Hg2VF8 (C2/m); r2SCAN+U; distance to the convex hull 0.0 meV atom⁻¹; calculated density 6.70 g/cc; formation enthalpy with spin-orbit coupling -2.247 eV atom⁻¹
W2FeB2 (Immm, #71); DFT-r2SCAN (remark: the magnetic order is undecided); maximum local moment m_max 1.61 μB; magnetic polarization J 0.00 T; Fermi-level spin polarization magnitude 0.00 %; FM stabilisation energy against the most favourable competing order -2 meV per magnetic atom
TiMnCo2 (P4/mmm, #123); r2SCAN + SOC; orbital moment μL of Ti for spins parallel to the c axis -0.014 μB; orbital moment μL of Co for spins parallel to the c axis 0.039 μB; μ_orb of Co (spins ∥ a) 0.040 μB
Zr4Cd (C2/m, #12); DFT-PBEsol; calculated band gap Eg 0.00 eV
MnRhTaO6 (P42nm, #102); r2SCAN+U; closest Mn–O contact distance 1.89 Å; closest Ta–O contact distance 1.94 Å; closest Rh–O contact distance 2.01 Å
Ca2AcNbO6 (Pc, #7); DFT-r2SCAN; atomic volume 14.0 Å^3/atom
V3W2Ru (P4/mmm, #123); DFT-r2SCAN; maximum ρλ over the transport axes 10.3 ×10⁻¹⁶ Ω m²
Sr3AsN (Pnma, #62); r2SCAN+rVV10; mean atoms-in-molecules (AIM) basin volume for Sr 20.4 Å3; mean atoms-in-molecules (AIM) basin volume for As 48.0 Å3; mean atoms-in-molecules (AIM) basin volume for N 21.1 Å3
BaAgSeF (P4/nmm); r2SCAN + SOC; conductivity-to-relaxation-time ratio (undoped, a direction, 900 K) 0.00020 ×10¹⁸ per Ω m s; undoped conductivity σ along lattice vector c divided by scattering time τ at 900 K 0.00010 ×10¹⁸ per Ω m s
RbPuVF6 (Imma, #74); r2SCAN+U; size of the V NMR quadrupolar coupling CQ 4.74 MHz; highest nuclear quadrupole resonance frequency of vanadium 1.01 MHz
C3H11N6O3PS2 (P-1, #2); r2SCAN+rVV10; bulk modulus B0 18 GPa
Cs2CoO3 (Cmce, #64); DFT-HSE06; calculated band gap Eg 3.05 eV
Cu5ScS4 (Immm, #71); DFT-r2SCAN; electron density-of-states effective mass 0.84 m0; effective density of states in the conduction band at 300 K 1.9e+19 cm^-3; energy difference between the first and second conduction bands 0.11 eV; hole effective mass 0.44 m0; hole density-of-states effective mass 0.78 m0; hole effective density of states (Nv) at 300 K 1.7e+19 cm^-3
Ba2TiTe4 (P21/m); r2SCAN+rVV10; Pugh ratio (K/G) 2.40; vl 2.77 km s⁻¹; sound velocity vT (shear mode) 1.44 km s⁻¹; average elastic wave velocity vm 1.61 km s⁻¹; Debye characteristic temperature 143 K; minimum phonon thermal conductivity 0.28 W/mK
Ta5Ir4Au (P4/mmm, #123); DFT-r2SCAN; abs. cross section per particle volume (small sphere in water, 400–700 nm) 11 μm²/μm³; abs. cross section per particle volume (small sphere in water, 700–1350 nm) 7.4 μm²/μm³
LiReO2F4 (P-421m, #113); r2SCAN+rVV10; electric field gradient Vzz at Li -0.026 ×10²¹ V/m²; (Vxx − Vyy)/Vzz at the Li site 0.55; size of the Li NMR quadrupolar coupling CQ 0.025 MHz; highest nuclear quadrupole resonance frequency of lithium 0.013 MHz; electric field gradient Vzz at Re 22.8 ×10²¹ V/m²; (Vxx − Vyy)/Vzz at the Re site 0.78
KZnSeF (P63mc, #186); DFT-r2SCAN; F 2p orbital occupancy per atom 5.8; F 2p-band center vs. VBM (occupied states) -3.89 eV
Ca5Pd4Pt (P4/mmm, #123); DFT-r2SCAN; density of states at the Fermi level 0.27 per eV per atom
GeSiCSn (Cc, #9), at p = 5 GPa; B3PW91; calculated band gap Eg 0.91 eV
K2SrF6 (P-1); r2SCAN shifted to the HSE06 gap; static index of refraction (electronic only) 1.72; clamped-ion dielectric permittivity ε(∞) 2.95; refractive index at 589 nm 1.88; zero-frequency electronic birefringence Δn(0) 0.818; optical birefringence at 589 nm 1.162; direct absorption edge (α = 1 μm⁻¹) 3.37 eV
SrCaSi (F-43m, #216); DFT-r2SCAN; distance to the convex hull 62 meV atom⁻¹; cohesive energy of the solid 3.33 eV atom⁻¹; calculated density 2.55 g/cc
C5HN7 (P21/c, #14); r2SCAN+rVV10 shifted to the HSE06 gap; index of refraction at 5° to the a-axis for a wavelength of 589 nm 1.61; 589 nm index of refraction with vibration direction nearly normal to (001) 1.95; b-axis refractive index at 589 nm 2.21
chlorine interstitial at the NiGe(212)/Ge(001) interface, 1.55×10¹⁴/cm²; DFT-HSE06 (remark: another sort of site lies lower; an idealized interface; the same calculation in r2SCAN failed its lab check); n-type Schottky barrier ΦBn 0.46 eV; Schottky barrier height to p-type material, φBp 0.28 eV
FeCo6 (R-3, #148); DFT-r2SCAN; net magnetization 2.05 μB/atom